Calculated properties

## AgInPdSr (R3m, No. 160)
DFT-r2SCAN results
reflectivity at 450 nm: 41 %
reflectivity at 550 nm: 62 %
reflectivity at 633 nm: 68 %
reflectivity at 650 nm: 69 %

## RbNa2P (Pmmn)
r²SCAN+rVV10 results
formation energy per atom: -0.4 eV/atom